AgSc3O (space group No. 140) by r²SCAN => nearest neighbours (Sc–O) 2.22 Å, nearest neighbours (Sc–Ag) 2.83 Å
TcReO6 (space group No. 225) by r²SCAN => plasma frequency 5.54 eV, rms Fermi velocity 8.04 ×10⁵ m/s, resistivity times mean free path 12.9 ×10⁻¹⁶ Ω m²
a-HfO2 covered by crystalline MoWN2, with 7 interfacial O atoms per nm² by r²SCAN with HSE06 band edges (remark: a learned potential made the glass; doubtful) => hole barrier 2.667 eV
In3Ni2Y3 (space group No. 189) by r²SCAN => states at the Fermi level per eV per atom of its element (Y 4d) 0.77, states at the Fermi level per eV per atom of its element (Ni 3d) 0.37, states at the Fermi level per eV per atom of its element (In 5s) 0.034, states at the Fermi level per eV per atom of its element (In 5p) 0.49
AuAgSr2 (space group No. 38) by r²SCAN => mean Bader basin volume (Sr) 22.2 Å³, mean Bader basin volume (Ag) 37.0 Å³, mean Bader basin volume (Au) 40.2 Å³
Lu2Si2O7 (space group C2/m), (111) surface by r²SCAN => surface energy 1.39 J/m2
Hf–Ba–O–N glass (26.8 at.% Hf, 14.4 at.% Ba, 40.6 at.% O and 18.2 at.% N) by r²SCAN+rVV10 (remark: a learned potential made the glass) => density 7.74 g/cm³
Cu2Ti (space group No. 63), point defect V_Ti^{0}, titanium-rich environment by r²SCAN => unrelaxed formation energy 2.11 eV, change of net moment 1.5 μB
La4Se3O (space group No. 221) by GGA-PBEsol => density of states within about 0.4 eV of the Fermi level 0.545 states/eV per atom, shear modulus (Hill average) 42.50 GPa, Young's modulus (Hill average) 109.1 GPa, highest zone-centre vibration of the computed cell 217.6 cm⁻¹, Poisson's ratio (Hill average) 0.284, longitudinal speed of sound in a polycrystal 4.594 km/s
C21H14BrClN2 (space group P-1) by r²SCAN+rVV10 => electron mass (at 24° from [101]) 3.4 m_e, electron mass (at 31° from [10−1]) 11 m_e, electron mass (at 10° from b) 22 m_e
wolframite-type scandium tantalate, point defect Nb_Ta, site fraction 1/4 by r²SCAN (remark: doubtful) => substitution energy 0.71 eV
Ba2TmPaS6 (space group P21/c) by r²SCAN+rVV10 (remark: 4f levels left out) => calculated band gap 2.23 eV
Mn3WV2 (space group No. 123) by r²SCAN => magnetisation 0.30 T, spin polarisation at Fermi level 41 %
Ca5(BO3)3F (space group Cm), interstitial O, in the growth that favours it most by r²SCAN with HSE06 band edges => formation energy with Fermi level at valence band top (charge +1) 1.66 eV, formation energy with Fermi level at valence band top (charge 0) 2.44 eV, formation energy with Fermi level at valence band top (charge -1) 4.80 eV, formation energy with Fermi level at valence band top (charge -2) 6.91 eV
BiNbTi2 (space group No. 131) by r²SCAN => volume 18.9 Å³/atom
Mg2Pt6B (space group P4/mmm) by r²SCAN => resistivity times mean free path along worst axis 17.7 ×10⁻¹⁶ Ω m²
gallium borate (space group No. 62) by r²SCAN => bulk over shear modulus 2.04, longitudinal sound speed 8.34 km/s, transverse sound speed 4.54 km/s, mean sound speed 5.07 km/s, Debye temperature 730 K, minimum lattice thermal conductivity 2.3 W/(m K)
Au2Pd10SeS (space group No. 139), +1% strain applied along the [001] axis by r²SCAN => density of states within about 0.4 eV of the Fermi level 0.614 states/eV per atom, energy relative to the unstrained cell 0.449 meV/atom, uniaxial stress, positive in tension 1.059 GPa
C4H8Cl2O2Sn (space group No. 14) by r²SCAN+rVV10 => bulk over shear modulus 2.22, longitudinal sound speed 2.98 km/s, transverse sound speed 1.58 km/s, mean sound speed 1.77 km/s, Debye temperature 230 K, minimum lattice thermal conductivity 0.66 W/(m K)
Ag2SnTeS2 (space group Cmc21) by HSE => calculated band gap 1.11 eV
MgO (space group Fm-3m), interstitial Zn by r²SCAN with HSE06 band edges (remark: further charges may be stable) => zero phonon line (hole capture at charge +1) 5.37 eV, relaxation energy (hole capture at charge +1) 1.15 eV, mean phonon energy (hole capture at charge +1) 80 meV, lower bound on the Huang Rhys factor (hole capture at charge +1) 14.4, classical barrier to nonradiative capture (hole capture at charge +1) 3.88 eV, emission peak if radiative (hole capture at charge +1) 4.22 eV
Al3Ga2NiY3 (space group No. 189) by r²SCAN => plasma frequency 2.62 eV, rms Fermi velocity 4.33 ×10⁵ m/s, resistivity times mean free path 32.8 ×10⁻¹⁶ Ω m², lowest plasma frequency 2.32 eV, highest plasma frequency 2.76 eV, resistivity times mean free path along best axis 31.8 ×10⁻¹⁶ Ω m²
Ti6Co4Si3Ge3 (space group Amm2), on the lattice of Hf6Co4Si3Ge3 by r²SCAN => mean distance to the nearest neighbour 2.455 Å, mean distance from the Ti site to its first shell of neighbours 3.039 Å
1L-HfSe2 on a Pt3Sn (111) electrode by r²SCAN+rVV10 => unrelaxed work of separation 0.839 J/m², spacing 2.61 Å, work function of the contact 5.25 eV, change of vacuum level on adding the sheet -0.354 eV
AlCsSeS (space group No. 14), temperature: 300 by r²SCAN => lattice thermal conductivity in its best direction at 300 K by the Boltzmann equation in r2SCAN 2.10 W/(m K), mean lattice thermal conductivity with one isotope of each element at 300 K by the Boltzmann equation in r2SCAN 0.98 W/(m K), share of the heat-carrying phonons' scattering that is by four-phonon collisions at 300 K by the Boltzmann equation in r2SCAN 21.0 %, free path beyond which half of the heat is carried at 300 K by the Boltzmann equation in r2SCAN 5.2 nm, lattice thermal conductivity along a at 300 K by the Boltzmann equation in r2SCAN 0.65 W/(m K), lattice thermal conductivity along b at 300 K by the Boltzmann equation in r2SCAN 0.34 W/(m K)
NiIr2Zn (space group Cm) by r²SCAN => width of hyperbolic range 0.00 eV, mean interband ε2 from 800 to 2500 nm 65
W5Mo2 (space group No. 166) by HSE => elastic constant C33 534.6 GPa, elastic constant C44 186.4 GPa, Poisson's ratio (Hill average) 0.272, longitudinal speed of sound in a polycrystal 5.741 km/s, transverse speed of sound in a polycrystal 3.212 km/s, elastic Debye temperature 425.1 K
triclinic W2La2O9, point defect H_i by r²SCAN with HSE06 band edges => emission width at 300 K (hole capture at charge 0) 0.68 eV
GaIn2Hf (space group No. 119) by GGA-PBEsol => density of states within about 0.2 eV of the Fermi level 0.327 states/eV per atom, mean Fermi velocity 6.953 10⁵ m/s, shear modulus (Hill average) 49.11 GPa, Young's modulus (Hill average) 125.4 GPa, elastic constant C11 138.1 GPa, elastic constant C12 93.58 GPa
Li5H4F (space group No. 166) by r²SCAN => lowest optical phonon at the zone centre (negative if imaginary) 140.5 cm⁻¹, mean electronic relative permittivity 3.298, long-wavelength refractive index (mean over directions) 1.816, birefringence (extraordinary less ordinary index) -0.068
silicon tetrachloride (space group No. 217) by rVV10 => hole mass (harmonic mean over directions) 1.969 m_e
orthorhombic MgGeN2 (space group Pna21), N vacancy, site 4a at 0.1 0.14 0.41 by r²SCAN with HSE06 band edges => unpaired electrons (charge +3) 0.00, unpaired electrons (charge +2) 1, unpaired electrons (charge +1) 0.00, unpaired electrons (charge 0) 1, unpaired electrons (charge -1) 0.00